Ba4NaB3N6 (Im-3m, #229) | r2SCAN meta-GGA | electron DOS effective mass: 0.63 m_0 | effective density of states at the conduction band edge at 300 K: 1.3e+19 cm^-3 | splitting between the lowest and second-lowest conduction bands: 0.00 eV | effective mass of a hole (m*_h): 1.2 m_0 | density of states effective mass of holes: 3.1 m_0 | effective valence band density of states (300 K): 1.4e+20 cm^-3